Simulation summary

When SrSnO₃ in R-3, rhombohedral is calculated with DFT (r2SCAN), the mh (∥ ab) is 2.7 m_e and the mh* (∥ c) is 3.7 m_e.
When Sc₃Au₂Al in P4/mmm, tetragonal is calculated with DFT (r2SCAN), the ΔHf is -0.73 eV per atom.
When YInSc₂Te₂ in P4mm, tetragonal is calculated with hybrid DFT (HSE06), the DOS near EF (about ±0.4 eV) is 0.638 states/eV per atom.
When F in R-3m, rhombohedral is calculated with PET-MAD-S 1.6+D3(BJ) (machine-learned potential), the lowest optical-branch frequency at the BZ center (negative for an imaginary mode) is 66.86 1/cm.
When the CaCu₃O₄(110) surface in Pm-3n, cubic (terminated by a half-occupied layer of CuO₂ over Cu) is calculated with DFT (r2SCAN), the E_vac − EF is 5.63 eV.
When NbRh3 in Pm-3m is calculated with WC, the DOS near EF (about ±0.4 eV) is 0.618 states/eV per atom.
We ran DFT (PBEsol) on the FePdAl₂(110) surface in P4/mmm, tetragonal (8.3-Å-thick slab) and found that its surface energy σ is 2.10 J/m^2.
When Au₃Mg₄ in Fmmm, orthorhombic is calculated with DFT (PBEsol), the calculated Eg is 0.00 eV.
When SrMg₁₄NiO₁₆ in Pmmm, orthorhombic is calculated with hybrid DFT (HSE06), the size of the largest magnetic moment inside any nickel atomic sphere is 1.66 Bohr magnetons.
We ran hybrid DFT (HSE06) on MgPtPdSn in Pmmm and found that its DOS near EF (about ±0.2 eV) is 0.296 states/eV per atom and its mean carrier speed at the Fermi energy is 10.22 10⁵ m/s.
We ran DFT (r2SCAN) on PtCuAl2 in I-4m2 and found that its volume is 13.7 Å³/atom.
When Mn₂CoGa in Imm2, orthorhombic (at a temperature of 300 K) is calculated with DFT (r2SCAN) (remark: metallic, and in good metals electrons carry most of the heat; the lattice part leaves out scattering by electrons, so may be too high), the single-grain lattice thermal conductivity κl (a axis, 100 nm grain) is 13 W/m·K, the phonon thermal conductivity in the b direction inside one 100 nm grain is 12 W/m·K and the intragrain lattice thermal conductivity along c for a grain size of 100 nm is 9.9 W/m·K.